DFT results

[r²SCAN+rVV10] Ce2Pb3Bi3 in Pmmm: maximum ρλ over the transport axes = 18.5 ×10⁻¹⁶ Ω m²
[r2SCAN meta-GGA] ScNiPtGa in P-6m2: maximum ρλ over the transport axes = 17.9 ×10⁻¹⁶ Ω m²
[r2SCAN meta-GGA] orthorhombic BaMg2Sn4 in Immm, no. 71: maximum ρλ over the transport axes = 39.1 ×10⁻¹⁶ Ω m²
[r2SCAN meta-GGA] rhombohedral NaCu4Sb2 in R-3m, no. 166: maximum ρλ over the transport axes = 765 ×10⁻¹⁶ Ω m²
[r2SCAN meta-GGA] SrCaLa2 in R3m: maximum ρλ over the transport axes = 50.1 ×10⁻¹⁶ Ω m², current spin polarization = 29 %
[r2SCAN meta-GGA] AuIn8Sn2 in C2/m: maximum ρλ over the transport axes = 17.2 ×10⁻¹⁶ Ω m²
[r2SCAN meta-GGA] orthorhombic PdAu2Al2 in Cmc21, no. 36: maximum ρλ over the transport axes = 19.3 ×10⁻¹⁶ Ω m²
[r2SCAN meta-GGA] TiCuGaSi in P4/nmm: maximum ρλ over the transport axes = 13.7 ×10⁻¹⁶ Ω m²
[r2SCAN meta-GGA] tetragonal Ni14AlGe in P4/mmm, no. 123: maximum ρλ over the transport axes = 11.7 ×10⁻¹⁶ Ω m², current spin polarization = 46 %
[r²SCAN+rVV10] Y6Sb2Te3Se in C2/m: maximum ρλ over the transport axes = 39.1 ×10⁻¹⁶ Ω m²
[r2SCAN meta-GGA] tetragonal Cr5SiB2 in I4/mcm, no. 140: maximum ρλ over the transport axes = 57.0 ×10⁻¹⁶ Ω m²
[r2SCAN meta-GGA] hexagonal CaRh3GaSn in P-6m2, no. 187: maximum ρλ over the transport axes = 32.1 ×10⁻¹⁶ Ω m²